{"formula": "Mg4Ir7As6", "sg": "Im-3m", "xc": "PBEsol + SOC", "Drude plasma frequency [eV]": 2.2, "⟨v_F²⟩^(1/2) [×10⁶ m/s]": 0.36, "total DOS at the Fermi level (both spins) [per eV per atom]": 0.23, "EPC constant λ": 0.36, "electron–phonon transport coupling constant λtr": 0.37, "phonon energy at 50% of the integrated transport EPC strength λtr [meV]": 13}
{"formula": "hexagonal CsCuSe (cesium copper selenide)", "sg": "No. 194", "case": "same cell size and shape as TlCuSe", "xc": "hybrid DFT (HSE06)", "calculated minimum direct band gap [eV]": 2.160}
{"formula": "amorphous 41.8Ga2O3-58.2SnO2 (mol%)", "xc": "r2SCAN+rVV10", "remark": "a learned potential made the glass", "mass density ρm [g/cm^3]": 5.95}
{"formula": "RbKMnO4", "sg": "Pnma", "xc": "r2SCAN+U shifted to the HSE06 gap", "calculated offset of the absorption onset above the band gap [eV]": 0.12, "photon energy at which the direct absorption coefficient reaches 10 μm⁻¹ [eV]": 3.72, "α_dir(589 nm) [per μm]": 2.7, "maximum theoretical PV efficiency for a 0.5-micrometer-thick absorber (direct absorption only) [%]": 11.9}
{"formula": "ullmannite-type IrBiS", "xc": "DFT (r2SCAN)", "number of electrons in occupied 6s states per Bi atom": 1.8, "VBM-referenced center of mass of the occupied Bi 6s partial DOS [eV]": -10.83, "number of electrons in occupied 6p states per Bi atom": 2.9, "VBM-referenced center of mass of the occupied Bi 6p partial DOS [eV]": -3.31, "number of electrons in occupied 5d states per Ir atom": 8.0, "VBM-referenced center of mass of the occupied Ir 5d partial DOS [eV]": -2.46}
{"formula": "orthorhombic Ir-Ga compound IrGa2", "sg": "No. 63", "case": "holes", "xc": "HSE06 + SOC", "largest ratio of power factor to scattering time at room temperature [×10¹⁰ W/(m K² s)]": 0.076, "largest ratio of power factor to scattering time at 600 K [×10¹⁰ W/(m K² s)]": 0.45, "largest ratio of power factor to scattering time at 900 K [×10¹⁰ W/(m K² s)]": 1.1}
{"formula": "tetragonal Cd2TeSe", "sg": "No. 122", "case": "holes", "xc": "HSE06 + SOC", "Seebeck coefficient at room temperature and a carrier concentration of 1e+18 cm⁻³ [μV K⁻¹]": 469, "Seebeck coefficient at room temperature and a carrier concentration of 1e+19 cm⁻³ [μV K⁻¹]": 280, "Seebeck coefficient at room temperature and a carrier concentration of 1e+20 cm⁻³ [μV K⁻¹]": 124, "Seebeck coefficient at room temperature and a carrier concentration of 1e+21 cm⁻³ [μV K⁻¹]": 36}
{"formula": "Rb3BaMg2F9", "sg": "P-3m1", "xc": "DFT (r2SCAN)", "electric field gradient Vzz at Ba [×10²¹ V/m²]": -20.8, "Ba-site field-gradient asymmetry parameter": 0.00, "magnitude of CQ(Ba) [MHz]": 119, "highest ν_NQR(Ba) [MHz]": 59.3, "electric field gradient Vzz at Mg [×10²¹ V/m²]": 0.169, "Mg-site field-gradient asymmetry parameter": 0.00}
{"formula": "orthorhombic Sc-Zr-Cu compound ScZrCu2", "sg": "No. 63", "xc": "DFT (r2SCAN)", "V/N [Å^3/atom]": 17.2}
{"formula": "hexagonal perovskite Ta4Ba5O15", "case": "substitutional Ti impurity at the Ta site, Wyckoff position 2d (1/3, 2/3, 0.9)", "xc": "r2SCAN with HSE06 band edges", "unpaired electron count at charge +1": 0.00, "unpaired electron count at charge 0": 1, "unpaired electron count at charge -1": 0.00, "unpaired electron count at charge -2": 1}
{"formula": "tetragonal MgGeP2", "sg": "No. 122", "lab value": "MgGeP2 (sphalerite, F-43m): band gap 2.0 eV", "xc": "dielectric-dependent hybrid r2SCAN", "calculated Eg (with SOC) [eV]": 2.29}
{"formula": "monoclinic BaCaPdO3 (barium calcium palladium oxide)", "sg": "No. 12", "xc": "DFT (r2SCAN)", "highest polar longitudinal optical phonon frequency [cm-1]": 710}
{"formula": "monoclinic C13H20N2O5", "sg": "No. 15", "xc": "r2SCAN+rVV10", "E_hull [meV/atom]": 174, "E_coh [eV/atom]": 4.60, "crystallographic density Dx [g/cm^3]": 1.41}
{"formula": "monoclinic MnSe2O6", "sg": "No. 14", "xc": "r2SCAN+U", "net magnetic moment μ [μB per atom]": 0.33}
{"formula": "CsNaTiO3", "sg": "Cmcm", "case": "F on O's site, site 8e at 0.29 0 0, in the growth that favours it most", "xc": "r2SCAN with HSE06 band edges", "formation energy in the +1 charge state with the Fermi level at the valence band maximum [eV]": -3.12, "formation energy in the 0 charge state with the Fermi level at the valence band maximum [eV]": 1.12, "formation energy in the -1 charge state with the Fermi level at the valence band maximum [eV]": 7.09}
{"formula": "Rb3Al2P3", "sg": "P21/m", "xc": "hybrid DFT (HSE06)", "calculated direct gap Eg^dir [eV]": 2.38, "calculated Eg (with SOC) [eV]": 2.36}
{"formula": "MoRu4Ga3", "sg": "I4/mmm", "xc": "DFT (r2SCAN)", "mean imaginary part of the interband dielectric function from 800 to 2500 nm": 19}
{"formula": "orthorhombic ErTeI", "sg": "No. 59", "xc": "r2SCAN+rVV10", "electric field gradient Vzz at Te [×10²¹ V/m²]": 4.41, "Te-site field-gradient asymmetry parameter": 0.02, "electric field gradient Vzz at I [×10²¹ V/m²]": -15.8, "I-site field-gradient asymmetry parameter": 0.23, "magnitude of CQ(I) [MHz]": 262, "highest ν_NQR(I) [MHz]": 77.9}
{"formula": "HfPdSn", "sg": "P63mc", "xc": "DFT (r2SCAN)", "absorptive part of the interband relative permittivity at 0.5 eV": 0.01, "absorptive part of the interband relative permittivity at 0.75 eV": 4.2, "absorptive part of the interband relative permittivity at 1 eV": 30, "absorptive part of the interband relative permittivity at 1.25 eV": 19, "absorptive part of the interband relative permittivity at 1.5 eV": 12, "absorptive part of the interband relative permittivity at 2 eV": 22}
{"formula": "hexagonal CaCuP (calcium copper phosphide)", "sg": "No. 194", "case": "free carriers (electrons)", "xc": "r2SCAN + SOC", "remark": "The undoped crystal's own electrons and holes change the coefficient by 10 μV/K or more up to 10²⁰ per cm³ at 300 K, up to 10²¹ at 600 K and up to 10²¹ at 900 K, and the second set's often at heavier doping and lower temperature too. Those values, of which some even have their sign reversed, hang on the overlap, and on giving electrons and holes the same relaxation time. r2SCAN can close a real gap. HSE06 gives these bands a gap of 0.40 eV", "largest ratio of power factor to scattering time at room temperature [×10¹⁰ W/(m K² s)]": 23, "largest ratio of power factor to scattering time at 600 K [×10¹⁰ W/(m K² s)]": 55, "largest ratio of power factor to scattering time at 900 K [×10¹⁰ W/(m K² s)]": 71}
{"formula": "hexagonal Nb5C2N3", "sg": "No. 187", "xc": "DFT (PBEsol)", "lowest zone-center optical phonon frequency (negative if imaginary) [cm-1]": 100.2, "phonon-limited basal-plane resistivity at room temperature [uOhm cm]": 13.39, "phonon-limited resistivity along the c axis at room temperature [uOhm cm]": 118.3, "electron-phonon coupling constant λ": 0.268, "electron mean free path at room temperature [nm]": 7.358}
{"formula": "Ba2HfTe2S2", "sg": "I4/mmm", "xc": "r2SCAN+rVV10", "root mean square atomic displacement (Ba, ∥ c, 298 K) [Å]": 0.108, "√⟨u_⊥c²⟩ of Ba at 298 K [Å]": 0.108, "root mean square atomic displacement (Hf, ∥ c, 298 K) [Å]": 0.101, "√⟨u_⊥c²⟩ of Hf at 298 K [Å]": 0.077, "root mean square atomic displacement (Te, ∥ c, 298 K) [Å]": 0.087, "√⟨u_⊥c²⟩ of Te at 298 K [Å]": 0.113}
{"formula": "FrRb2Ag3As2", "sg": "R-3m", "xc": "r2SCAN+rVV10", "electric field gradient Vzz at Fr [×10²¹ V/m²]": -9.77, "Fr-site field-gradient asymmetry parameter": 0.00, "electric field gradient Vzz at Rb [×10²¹ V/m²]": 2.21, "Rb-site field-gradient asymmetry parameter": 0.00, "magnitude of CQ(Rb) [MHz]": 7.13, "highest ν_NQR(Rb) [MHz]": 3.57}
{"formula": "Rb2KSbSe4", "sg": "I-42m", "xc": "r2SCAN+rVV10", "energy spacing of the two uppermost valence bands [eV]": 0.00}